DFT results

PET-OMat-S (machine-learned potential) gives Pb4SSe2Te (P2/m) a unit-cell volume (8 atoms) of 245.1 Å³ and a volume per atom of 30.64 Å³. DFT (r2SCAN) predicts that Y2GaP (Cmcm) has a unit cell volume (16 atoms) of 377.3 Å³. hybrid DFT (HSE06) predicts that stannite Ag2ZnSiSe4 (I-42m) has a unit cell volume (Z = 2) of 390.5 Å³. PET-OMat-S+D3(BJ) (machine-learned potential) predicts that Sr2AlIn3S8 (Pm) has a conventional cell volume (14 atoms) of 347.1 Å³. PET-OMat (a learned potential that was trained on PBE), at its own relaxed structure and not DFT's predicts that CeRh3 (Pm-3m) has a cell volume (4 atoms) of 66.88 Å³. PBE+D3(BJ) gives SnReS2Se2 (P3m1) a cell volume of 125.5 Å³ and a number of atoms in the cell of 6. r²SCAN+U gives Sr3Fe2O7 (I4/mmm) a unit cell volume (Z = 2) of 298.6 Å³. PET-MAD-S 1.6 (machine-learned potential) gives ZnTe (F-43m) a cell volume (8 atoms) of 228.2 Å³. r²SCAN+U gives Na2NpGeO6 (P42/m) a volume of the conventional unit cell of 276.0 Å³ and a number of formula units Z of 2. SevenNet-l3i5 (machine-learned potential) gives MnFe6Al5 (Cmmm) a unit cell volume (Z = 2) of 282.7 Å³. r²SCAN+rVV10 predicts that C17H10BrNO3 (P-1) has a unit cell volume (Z = 2) of 650.2 Å³. DFT (LDA) gives ZrIr4Zn (F-43m) a cell volume V of 380.8 Å³ and a number of atoms in the cell of 24. DFT (r2SCAN) gives KZr2Ni2BiSb2 (P3m1) a unit cell volume (8 atoms) of 197.3 Å³. DFT (r2SCAN) predicts that BaTi2Se5 (P21/m) has a cell volume V of 1634 Å³ and a number of formula units Z of 8. DFT (r2SCAN) predicts that Ba3AgTl2 (Cmmm) has a unit cell volume (Z = 2) of 442.3 Å³. DFT (r2SCAN) gives HfZrNbAl (Amm2) a cell volume (Z = 4) of 312.8 Å³ and a volume per atom of 19.55 Å³. DFT (r2SCAN) gives Ca2Ag3Ga4Al (P-4m2) a cell volume V (Z = 1) of 202.5 Å³. r²SCAN+rVV10 gives YBiCoS5 (Pmc21) a volume of the unit cell of 305.0 Å³, a number of atoms in the cell of 16 and a volume per atom of 19.06 Å³. DFT (r2SCAN) predicts that GdHfRh2 (Fm-3m) has a cell volume (16 atoms) of 298.7 Å³. hybrid DFT (HSE06) gives Cs2TlF3 (P-3m1) a unit cell volume (Z = 1) of 156.5 Å³ and a volume per atom of 26.08 Å³. PET-OMat-S (machine-learned potential) predicts that Na2K2ZnBi2 (R-3m) has a conventional cell volume (hexagonal axes) of 871.7 Å³ and a number of atoms in the cell of 21. hybrid DFT (HSE06) predicts that LaYMn2Ru2P4 (C222) has a unit cell volume (Z = 2) of 309.9 Å³. DFT (r2SCAN) predicts that Mg2ZrCr (P4/nmm) has a unit cell volume of 326.4 Å³ and a number of formula units Z of 4. PET-OMAD-S (machine-learned potential) gives CsHg2GaSe4 (I222) a cell volume (Z = 2) of 500.3 Å³.